Simulation summary

Q: What does r²SCAN with independent particles and HSE06's gap give for Y2Ge2O7 in P43212?
A: The Abbe number is 51.9, the spread of the onset of absorption between polarisations is 0.08 eV, the electronic permittivity by independent particles is 3.29, the limiting solar efficiency of a film 500 nm thick is 0.0 % and the absorption coefficient at 589 nm is 0.00 per μm.